Simulation summary

Ge(SO4)2 (C2/c) (at 300 K) was studied in r2SCAN+rVV10, where its phonon frequency below which 50% of the heat is carried equals 58 cm^-1 and its phonon frequency below which 90% of the heat is carried equals 190 cm^-1.